When rhombohedral AlHo2S (R-3m) is calculated with r2SCAN+rVV10, the enthalpy of formation is -1.31 eV/atom. We ran SevenNet-l3i5 (machine-learned potential) on orthorhombic Nb3C2 (Cmcm) and found that its enthalpy of formation is -0.39 eV/atom.